Calculated properties

Task: estimate the PET-OMAD-S (machine-learned potential) result for CdMgS2 [P3m1].
Answer: unit cell volume 94.56 Å³, number of atoms in the cell 4 and volume per atom 23.64 Å³

Task: estimate the MACE-MPA-0 (machine-learned potential) result for Ti4TaC5 [I4/mmm].
Answer: unit cell volume (Z = 2) 207.7 Å³ and volume per atom 10.38 Å³

Task: estimate the optB88-vdW result for C10H8Br2Cl2N2Pt [P-1].
Answer: unit cell volume (25 atoms) 319.2 Å³ and volume per atom 12.77 Å³

Task: estimate the r²SCAN+rVV10 result for CdPdCl6 [C2].
Answer: unit cell volume 394.2 Å³ and number of formula units Z 2

Task: estimate the r²SCAN+D3(BJ) result for VNIF3 [P-1].
Answer: unit cell volume (12 atoms) 225.1 Å³

Q: What does N12 give for YSi3 [Cmcm]?
A: The unit cell volume (16 atoms) is 278.4 Å³.

Q: What does r²SCAN+rVV10 give for TaNbSe6 [P2_1/m]?
A: The unit cell volume is 349.3 Å³ and the number of atoms in the cell is 16.

Task: estimate the r2SCAN result for LiLa2Al [Fm-3m].
Answer: unit cell volume (16 atoms) 454.9 Å³

Task: estimate the r2SCAN result for K2Cd2OSe2 [C2/m].
Answer: unit cell volume 355.5 Å³ and number of formula units Z 2

Task: estimate the EAM (force field) result for W2Ta3 [Fmmm].
Answer: unit cell volume (20 atoms) 340.8 Å³ and volume per atom 17.04 Å³

Q: What does r²SCAN+D3(BJ) give for HfSeS [Cm]?
A: The unit cell volume (Z = 6) is 427.8 Å³ and the volume per atom is 23.77 Å³.

Task: estimate the PBE result for ZrTi3C4 [Pm-3m].
Answer: unit cell volume (8 atoms) 87.82 Å³